DFT results

A neutral Si vacancy (Vac_{Si}) (next to 2 Ge, 2 Mo and 2 V) in Ge5Mo3Si3V (Pm) (24-atom host supercell) was studied in DFT (r2SCAN), where its average nearest-neighbor outward relaxation at the defect site equals 0.038 angstrom and its largest displacement magnitude among host-lattice atoms equals 0.131 angstrom.
A neutral Y-on-Sc antisite (YSc) (site 2 of 2) in InN7Sc4Y2 (C2/m) (42-atom host supercell) was studied in DFT (r2SCAN), where its average nearest-neighbor outward relaxation at the defect site equals 0.072 angstrom and its largest displacement magnitude among host-lattice atoms equals 0.081 angstrom.
Within r²SCAN+rVV10, a neutral Br vacancy (site 1 of 4) in TcBr3 (Pmmn) (32-atom cell) is found to have an average nearest-neighbor outward relaxation at the defect site of -0.120 angstrom and a largest displacement magnitude among host-lattice atoms of 0.307 angstrom.
A neutral In vacancy (VIn) (site 3 of 7) in As4In7PSb2 (R3m) (42-atom host supercell) was studied in DFT (r2SCAN), where its average nearest-neighbor outward relaxation at the defect site equals -0.471 angstrom and its largest displacement magnitude among host-lattice atoms equals 0.539 angstrom.
Within DFT (r2SCAN), a neutral Zn vacancy (next to 4 Hf and 4 Zn) in HfPdZn2 (F-43m) (32-atom cell) is found to have an average nearest-neighbor outward relaxation at the defect site of -0.104 angstrom and a largest displacement magnitude among host-lattice atoms of 0.244 angstrom.
Within DFT (r2SCAN), a neutral Bi-on-La antisite (BiLa) (next to 2 Bi, 8 La and 2 Sn) in BiLa6Sn (P4/mmm) (32-atom host supercell) is found to have an average nearest-neighbor outward relaxation at the defect site of -0.046 angstrom and a largest displacement magnitude among host-lattice atoms of 0.323 angstrom.
Within DFT (r2SCAN), a neutral Ru-on-Ir antisite (RuIr) in IrLa2O2P2Ru (P-4m2) (32-atom host supercell) is found to have an average nearest-neighbor outward relaxation at the defect site of -0.033 angstrom and a largest displacement magnitude among host-lattice atoms of 0.033 angstrom.
Within DFT (r2SCAN), a neutral Au-on-Y antisite (AuY) in AuInY (P31m) (27-atom host supercell) is found to have an average nearest-neighbor outward relaxation at the defect site of -0.037 angstrom and a largest displacement magnitude among host-lattice atoms of 0.211 angstrom.
A neutral La vacancy (VLa) (14-fold site) in Ga2La5Sn (I4/mcm) (32-atom host supercell) was studied in DFT (r2SCAN), where its average nearest-neighbor outward relaxation at the defect site equals -0.035 angstrom and its largest displacement magnitude among host-lattice atoms equals 0.274 angstrom.
Within DFT (PBEsol), a neutral Co-on-Ni antisite in Co2NiAl (P4/mmm) (32-atom cell) is found to have an average nearest-neighbor outward relaxation at the defect site of 0.000 angstrom and a largest displacement magnitude among host-lattice atoms of 0.011 angstrom.
Within DFT (r2SCAN), a neutral Ta-on-Nb antisite (TaNb) in Ge3Nb4Ta (C2/c) (32-atom host supercell) is found to have an average nearest-neighbor outward relaxation at the defect site of -0.002 angstrom and a largest displacement magnitude among host-lattice atoms of 0.010 angstrom.
Within DFT (r2SCAN), a neutral O vacancy (VO) (site 2 of 3) in double perovskite MnNiO6Sc2 (40-atom host supercell) (remark: not the ground state) is found to have an average nearest-neighbor outward relaxation at the defect site of -0.001 angstrom and a largest displacement magnitude among host-lattice atoms of 0.178 angstrom.
A neutral Y vacancy (VY) (next to 2 Sn and 4 Te) in SnTe4Y5 (I4/m) (30-atom host supercell) was studied in DFT (r2SCAN), where its average nearest-neighbor outward relaxation at the defect site equals -0.028 angstrom and its largest displacement magnitude among host-lattice atoms equals 0.043 angstrom.
A neutral O vacancy (VO) (site 1 of 6) in HfMgO12Sc6 (C2) (40-atom host supercell) was studied in hybrid DFT (HSE06), where its average nearest-neighbor outward relaxation at the defect site equals 0.002 angstrom and its largest displacement magnitude among host-lattice atoms equals 0.182 angstrom.
A neutral Hf vacancy (VHf) in SrHfO3 (strontium hafnate) (R-3c) (30-atom host supercell) was studied in DFT (r2SCAN) (remark: doubtful: the cell's symmetry or starting geometry may have kept it from a lower structure), where its average nearest-neighbor outward relaxation at the defect site equals 0.142 angstrom and its largest displacement magnitude among host-lattice atoms equals 0.410 angstrom.
A neutral Ti vacancy (VTi) in Mo2TaTi2 (R-3m) (35-atom host supercell) was studied in DFT (r2SCAN), where its average nearest-neighbor outward relaxation at the defect site equals -0.020 angstrom and its largest displacement magnitude among host-lattice atoms equals 0.131 angstrom.
Within DFT (r2SCAN), a neutral H vacancy (6-fold site) in La2PoH4 (R-3m) (49-atom cell) is found to have an average nearest-neighbor outward relaxation at the defect site of -0.005 angstrom and a largest displacement magnitude among host-lattice atoms of 0.056 angstrom.
Within DFT (r2SCAN), a neutral Sc vacancy (VSc) (site 3 of 3) in SbSc5Te5 (P-1) (33-atom host supercell) is found to have an average nearest-neighbor outward relaxation at the defect site of -0.002 angstrom and a largest displacement magnitude among host-lattice atoms of 0.064 angstrom.
A neutral Ti-on-Mo antisite (TiMo) in Al2MoTi3 (P-3m1) (54-atom host supercell) was studied in DFT (r2SCAN) (remark: doubtful: a label or description may not fit the structure that was computed), where its average nearest-neighbor outward relaxation at the defect site equals 0.009 angstrom.
Within DFT (r2SCAN), a neutral Ti vacancy (VTi) (4-fold site) in C2GaTi4 (Cmcm) (42-atom host supercell) is found to have an average nearest-neighbor outward relaxation at the defect site of 0.139 angstrom and a largest displacement magnitude among host-lattice atoms of 0.140 angstrom.
A neutral Ta-on-Ir antisite (TaIr) in IrTa3Zr2 (P63/mmc) (36-atom host supercell) was studied in DFT (r2SCAN) (remark: doubtful: the result may have an error that comes from the set-up or the analysis), where its average nearest-neighbor outward relaxation at the defect site equals 0.046 angstrom.
A neutral Zr vacancy (next to 6 N) in Zr8Ge2C3N3 (P-3m1) (48-atom cell) was studied in DFT (r2SCAN), where its average nearest-neighbor outward relaxation at the defect site equals 0.114 angstrom and its largest displacement magnitude among host-lattice atoms equals 0.117 angstrom.
Within r²SCAN+rVV10, a neutral Te vacancy (site 5 of 7) in W2Mo2STe7 (P3m1) (36-atom cell) is found to have an average nearest-neighbor outward relaxation at the defect site of 0.476 angstrom and a largest displacement magnitude among host-lattice atoms of 1.773 angstrom.
A neutral Ga vacancy (VGa) (6-fold site) in Ca3Cu2Ga9 (C2/m) (28-atom host supercell) was studied in DFT (r2SCAN), where its average nearest-neighbor outward relaxation at the defect site equals 0.041 angstrom and its largest displacement magnitude among host-lattice atoms equals 0.324 angstrom.